Computed values

Ag7PS6 (P213), interstitial S
functional: HSE06 hybrid DFT
transition level above valence band (+2/+1): 0.21 eV
transition level below conduction band (+2/+1): 1.75 eV
transition level above valence band (+1/0): 0.61 eV
transition level below conduction band (+1/0): 1.36 eV

CsZnNpTe₃ (No. 63)
functional: r²SCAN+rVV10
effective density of valence states at 300 K: 3.6e+19 per cm³
distance to the next valence band of its spin: 0.00 eV
distance to the valence top of the other spin: 1.04 eV

K₂LiGeCl₅ (No. 36)
functional: r²SCAN+SOC
valence spin splitting: 1 meV
conduction spin splitting: 3 meV

K2SbBr5 (C2)
functional: GGA-PBEsol
calculated smallest direct gap: 1.554 eV

Eu(NH₃)₂(BH₄)₂ (No. 60)
functional: r²SCAN+rVV10
calculated least direct gap: 1.31 eV

C15H9NO3 (P21)
functional: r²SCAN+rVV10
electrons per atom (filled shells, N 2p): 1.9
band centre from the valence band top (filled shells, N 2p): -7.86 eV

MnFeF₆ (No. 15)
functional: r²SCAN+U
formation energy: -2.66 eV/atom

Cu₄AuGe (No. 74)
functional: r2SCAN meta-GGA
width of hyperbolic range: 0.00 eV
mean interband ε2 from 800 to 2500 nm: 38

Na₄(CN)₂(CN₂) (No. 122), (301) facet
functional: r2SCAN meta-GGA
remark: perhaps lowered by a distortion
surface energy: 0.18 J/m2

lanthanum tritelluride (No. 63)
functional: HSE06+SOC
undoped Seebeck coefficient (c, 600 K): -1 μV/K

HfZr₃N₄ (No. 164)
functional: r2SCAN meta-GGA
shear modulus: 182 GPa
Young's modulus: 442 GPa

Cr2Pt (Fd-3m)
functional: PET-OMat-S (machine-learned potential)
remark: without LO-TO splitting
highest zone-center phonon frequency: 277 cm-1

In₂Al₄As₅Bi (No. 156)
functional: GGA-PBEsol
formation energy: -0.22 eV/atom

Cd3In2GaSb3S3 (Cm)
functional: MACE-MPA-0 (machine-learned potential)
volume: 30.2 Å³/atom

ZnH₂CdO₂Cl₂ (No. 156)
functional: r2SCAN meta-GGA
remark: without LO-TO splitting
highest zone-center phonon frequency: 3738 cm-1

Li₅Pd₂As (No. 123), (001) facet, different surface termination
functional: r2SCAN meta-GGA
surface energy: 0.56 J/m2

Au(111) in contact with Ta₂B(101) (CuAl2 structure)
functional: r²SCAN+rVV10
work of separation: 3.58 J/m²
work of adhesion (at most twice the metal's surface energy): 2.45 J/m²
contact angle: 0 degrees
spacing: 1.90 Å

BaCu₆Ge₂ (No. 123)
functional: r2SCAN meta-GGA
width of hyperbolic range: 0.00 eV
mean interband ε2 from 800 to 2500 nm: 29

Sr₃TiVO₇ (No. 107)
functional: GW (G₀W₀@HSE06)
calculated least direct gap: 2.67 eV
quasiparticle weight at valence top: 0.75
quasiparticle weight at conduction bottom: 0.77

P63/mmc GaS(0001) on R-3m KYS2(0001)
functional: r²SCAN+rVV10
work of separation: 0.194 J/m²
shortest distance across: 3.14 Å
interface dipole: 1.79 eV

MgTaB₄ (No. 191)
functional: r2SCAN meta-GGA
highest vibration at Γ, without the longitudinal shift: 878 cm⁻¹
lowest optical vibration: 191 cm⁻¹
root-mean-square frequency of the vibrations: 523 cm⁻¹

Cd₅Cu (No. 65)
functional: r2SCAN meta-GGA
calculated band gap: 0.00 eV

LaPtAs (No. 194)
functional: r2SCAN meta-GGA
colour CIELAB (L*): 71
colour CIELAB (a*): 6
colour CIELAB (b*): 0.00
colour CIELAB (C*): 6

Ca₂ScIrO₆ (No. 14)
functional: HSE06 hybrid DFT
sizes of the largest moments within atomic spheres (Ir): 0.93 μB
sizes of the largest moments within atomic spheres (O): 0.12 μB